{"formula": "Eu₅Sn₃H", "sg": "I4/mcm", "xc": "DFT (r2SCAN)", "bulk modulus [GPa]": 37}
{"formula": "PdSnF₆", "sg": "P-31c", "xc": "DFT (r2SCAN)", "bulk modulus [GPa]": 42}
{"formula": "In₃Al₃Sb₅As", "sg": "P3m1", "xc": "PET-OMAD-S (machine-learned potential)", "bulk modulus [GPa]": 47}
{"formula": "Sc₅Pd₄Zn", "sg": "P4/mmm", "xc": "DFT (r2SCAN)", "bulk modulus [GPa]": 111}